Simulation summary

film of Ca(OH)2(0001) [P-3m1] on Pt(111) [Fm-3m], which rearranged by r2SCAN+rVV10 (remark: this method missed its lab check) → optical dielectric constant of the film along the surface normal 2.49